According to hybrid DFT (HSE06), CuInSnTe3Se (P1) has an avg. distance from Se to its 3 NNs of 2.562 Å.